Calculated properties

At the r2SCAN+rVV10 with HSE06 band edges level, In replacing Cd in calcium cadmium tin selenide (CaCdSn$_2$Se$_4$) [P2/m] (growth conditions most conducive to defect formation) shows an E$_{form}$ at the VBM (q = +1) of 0.00 eV and an E$_{form}$ at the VBM (q = 0) of 0.28 eV.
According to r2SCAN+rVV10 with HSE06 band edges, Hf replacing In in zinc blende InAs (growth conditions most conducive to defect formation) (remark: further charges may be stable) has an E$_{form}$ at the VBM (q = +1) of 0.94 eV and an E$_{form}$ at the VBM (q = 0) of 1.36 eV.
According to r2SCAN+rVV10 with HSE06 band edges, P on Si's site in La3CuSiSe7 [P63] (in the growth that favours it most) (remark: further charges may be stable) has an E$_{form}$ at the VBM (q = +1) of -0.72 eV, an E$_{form}$ at the VBM (q = -1) of 2.30 eV, an E$_{form}$ at the VBM (q = -2) of 4.62 eV and an E$_{form}$ at the VBM (q = -3) of 7.13 eV.
According to r2SCAN with HSE06 band edges, O replacing C in 3C-SiC [F-43m] (growth conditions most conducive to defect formation) (remark: further charges may be stable) has an E$_{form}$ at the VBM (q = +2) of -0.68 eV and an E$_{form}$ at the VBM (q = +1) of 1.25 eV.
At the r2SCAN with HSE06 band edges level, Sb on the Ba site in BaSbO$_2$Cl [Cmcm] (growth conditions most conducive to defect formation) (remark: further charges may be stable) shows an E$_{form}$ at the VBM (q = -1) of 4.54 eV, an E$_{form}$ at the VBM (q = -2) of 7.87 eV and an E$_{form}$ at the VBM (q = -3) of 10.93 eV.
At the r2SCAN with HSE06 band edges level, C replacing O in tin oxide (Sn$_3$O$_4$) [P4$_2$/mbc] (Wyckoff site 8h, x = 0.1, y = 0.62, z = 0, growth conditions giving the lowest defect formation energy) (remark: further charges may be stable) shows an E$_{form}$ at the VBM (q = 0) of 3.78 eV, an E$_{form}$ at the VBM (q = -1) of 4.47 eV and an E$_{form}$ at the VBM (q = -2) of 5.88 eV.
According to r2SCAN with HSE06 band edges, Li replacing Mg in triclinic Mg$_2$V$_2$O$_7$ (2i site at (0.01, 0.29, 0.08), under the growth conditions most favorable for the defect) (remark: further charges may be stable) has an E$_{form}$ at the VBM (q = +1) of 0.93 eV and an E$_{form}$ at the VBM (q = -1) of 3.24 eV.
At the r2SCAN with HSE06 band edges level, B on Sn's site in Ca2Sn [Pnma] (in the growth that favours it most) shows an E$_{form}$ at the VBM (q = 0) of 1.97 eV and an E$_{form}$ at the VBM (q = -1) of 2.09 eV.